First-principles data

PtMoZrHf (#99); DFT-r2SCAN; asymmetry parameter of the electric field gradient at Hf 0.00; electric field gradient V_zz at Zr 2.84 ×10²¹ V/m²; asymmetry parameter of the electric field gradient at Zr 0.00
Pt3LaGe (#99); DFT-r2SCAN; asymmetry parameter of the electric field gradient at La 0.00; electric field gradient V_zz at Ge -4.20 ×10²¹ V/m²; asymmetry parameter of the electric field gradient at Ge 0.00
PtCs4H6 (#229); r²SCAN+rVV10; asymmetry parameter of the electric field gradient at H 0.00; magnitude of C_Q(H) 0.083 MHz; maximum hydrogen nuclear quadrupole resonance (NQR) frequency 0.062 MHz
IrRh (#141); DFT-r2SCAN; asymmetry parameter of the electric field gradient at Rh 0.00
ZnRh4Zr2Mg (#166); DFT-r2SCAN; asymmetry parameter of the electric field gradient at Zn 0.00; magnitude of C_Q(Zn) 0.210 MHz; maximum zinc nuclear quadrupole resonance (NQR) frequency 0.063 MHz
Ti4GaSe4S4 (#216); DFT-r2SCAN; asymmetry parameter of the electric field gradient at Se 0.01; electric field gradient V_zz at S -0.51 ×10²¹ V/m²; asymmetry parameter of the electric field gradient at S 0.07; magnitude of C_Q(S) 0.863 MHz; maximum sulfur nuclear quadrupole resonance (NQR) frequency 0.432 MHz
Li3N12H36AsSe4 (#217); r²SCAN+rVV10; asymmetry parameter of the electric field gradient at N 0.13; magnitude of C_Q(N) 3.58 MHz; maximum nitrogen nuclear quadrupole resonance (NQR) frequency 2.80 MHz; electric field gradient V_zz at Se 51.4 ×10²¹ V/m²; asymmetry parameter of the electric field gradient at Se 0.00